Calculated properties

formula; space group; case; functional; remark; result
Ba8Mn13Pd3O40; P-1; -; r2SCAN+U; the magnetic order is undecided; "μ_0M_s 0.04 T; energy gain of the FM state over the most stable alternative spin configuration -28 meV per magnetic atom"
NaGeI3; Cmc21; -; r2SCAN+rVV10; -; ΔHf -0.73 eV atom⁻¹
LuBi(BO3)2; P21/m; -; r²SCAN; -; calculated Eg 3.93 eV
VMnB4; P6/mmm; double counting: fixed, kelvin: 600; PBEsol+DMFT at 600 K with a fixed double counting, paramagnetic; -; "DMFT bandgap Eg in the PM phase 0.0 eV; maximum persistent local magnetic moment along one axis in the paramagnetic state (DMFT) 2.2 μ_B; largest equal-time local moment ⟨m_z²⟩^(1/2) from dynamical mean-field theory (DMFT) 2.75 μ_B"